Simulation summary

1. B20 CoSi: r2SCAN conventional cell volume 84.21 Å³, number of formula units Z 4, volume per atom 10.53 Å³
2. ordered Sc0.5In0.5Zr2N3 in C2/m: PET-OMat-S (machine-learned potential) unit cell volume 292.7 Å³, number of atoms in the cell 24
3. Rb2HCl in P4/mmm: r2SCAN volume of the unit cell 133.5 Å³, number of formula units Z 1, volume per atom 33.37 Å³
4. YGe2 in Cmcm: r2SCAN cell volume (Z = 4) 258.0 Å³, volume per atom 21.50 Å³
5. PdCo3 in Pm-3m: rSCAN unit-cell volume 47.81 Å³, number of atoms in the cell 4, volume per atom 11.95 Å³
6. Ba3Nb8O13 in I4/mmm: r2SCAN+rVV10 cell volume V 660.5 Å³, number of formula units Z 2
7. ordered Hf0.5Zr0.5TiAl in P-6m2: r2SCAN volume of the conventional unit cell 219.8 Å³, number of atoms in the cell 12
8. CdHg2Te3 in P-3m1: HSE06 volume of the unit cell (Z = 1) 168.4 Å³, volume per atom 28.06 Å³
9. 2H-VSe2 in P6_3/mmc: r2SCAN+D3(BJ) conventional cell volume (6 atoms) 122.4 Å³
10. Pb2S3 in P2_1/c: r2SCAN cell volume V 518.5 Å³, number of formula units Z 4
11. CoPt4CrP in P4/mmm: PET-OMat-S (machine-learned potential) volume of the conventional unit cell 102.6 Å³, number of formula units Z 1
12. CuAsS in P-3m1: r2SCAN unit cell volume 115.3 Å³, number of atoms in the cell 6
13. CrVZr2 in R-3m: r2SCAN (remark: doubtful) unit-cell volume (hexagonal axes) 455.2 Å³, number of atoms in the cell 24
14. HfCrGe in Pnma: r2SCAN unit cell volume 199.9 Å³, number of atoms in the cell 12, volume per atom 16.66 Å³
15. NiCs2F6 in Fm-3m: r2SCAN+U cell volume 704.2 Å³, number of formula units Z 4
16. NiAuCaGe2 in I-4m2: SG4 cell volume V 180.5 Å³, number of atoms in the cell 10